Crystal & Space group & Method & Result \\
\hline
Ce$_{2}$CaRb$_{2}$S$_{6}$ & C2/m & r2SCAN+rVV10 & cell volume V 667.0 Å³; number of atoms in the cell 22; volume per atom 30.32 Å³ \\
SnGaV$_{2}$ & P4/mmm & r²SCAN & conventional cell volume 67.28 Å³; number of formula units Z 1 \\
TaSbSe5 & Pm & MACE-MPA-0 (machine-learned potential) & cell volume 267.3 Å³; number of atoms in the cell 7 \\
chalcopyrite-ordered In$_{0.5}$Ga$_{0.5}$As & - & LDA & unit cell volume (16 atoms) 394.1 Å³; volume per atom 24.63 Å³ \\
Na2TlAgBr6 & R3 & r2SCAN+rVV10 & unit-cell volume (hexagonal axes, 30 atoms) 864.3 Å³; volume per atom 28.81 Å³ \\
Ge$_{2}$HfCl$_{7}$F & Cm & r2SCAN+rVV10 & conventional cell volume 556.5 Å³; number of formula units Z 2; volume per atom 25.30 Å³ \\
Li4BaSb2 & C2/m & PET-OMAD-S+D3(BJ) (machine-learned potential) & unit cell volume (Z = 2) 312.3 Å³ \\
ZnCdK$_{2}$F$_{6}$ & Fm$\bar{3}$m & r²SCAN & volume of the unit cell 600.8 Å³; number of formula units Z 4; volume per atom 15.02 Å³ \\
LiInSe$_{2}$ (lithium indium diselenide) & Pna2$_{1}$ & r²SCAN & cell volume 422.6 Å³; number of formula units Z 4 \\
V6BC3 & Amm2 & PBEsol & cell volume 181.7 Å³; number of atoms in the cell 20 \\
CuIn3P2Te2 & P-4m2 & r2SCAN+rVV10 & cell volume V (8 atoms) 220.5 Å³; volume per atom 27.56 Å³ \\
Zn$_{2}$Mg$_{4}$S$_{4}$TeSe & Cm & r²SCAN & cell volume V 567.8 Å³; number of atoms in the cell 24 \\
K$_{9}$Rb$_{3}$SiTe$_{3}$F$_{10}$ & R32 & HSE06 & unit-cell volume (hexagonal axes, 78 atoms) 1905 Å³ \\
ZnYF$_{5}$ & C2/c & r²SCAN & unit cell volume 406.3 Å³; number of atoms in the cell 28 \\
In$_{4}$SbP$_{3}$ & Pm$\bar{3}$m & r²SCAN & volume of the unit cell 182.4 Å³; number of formula units Z 1 \\
ordered ZnS$_{0.75}$Te$_{0.25}$ & R3m & PET-OMAD-S (machine-learned potential) & conventional cell volume (hexagonal axes) 510.1 Å³; number of atoms in the cell 24; volume per atom 21.26 Å³ \\